First-principles data

| formula | symmetry | system | method | result | measured |
|---|---|---|---|---|---|
| Ca3SiO | Imma | Ta substituting for Ca (10-fold site), 1 in 18 | hybrid DFT (HSE06) | calculated gap between the highest occupied and lowest unoccupied levels 0.000 eV; net μ_spin per cell 3 μ_B; largest atomic spin magnetic moment 1.262 μ_B | - |
| orthorhombic Ge2N2O | Cmc21 | +2.25% shear strain between [100] and [010] | HSE06+BSE | index of refraction n at a wavelength of 589 nm accounting for electron-hole attraction 2.086 | Ge2N2O (phase not stated): refractive index 1.8 (film, GeO2 layer nitrided by long ammonia anneal) |
| C4H9N | P21/c | - | r2SCAN+rVV10 | effective mass of electrons at an angle of 8° to the normal of the ab plane 0.96 m_0; effective mass mn* for electrons 8° away from the a axis 1.1 m_0; me* along b 2.0 m_0 | - |
| WSeS/PtTeS van der Waals heterostructure | - | - | r2SCAN+rVV10 with HSE06 band edges | conduction band offset of WSeS with respect to PtTeS 1.19 eV | - |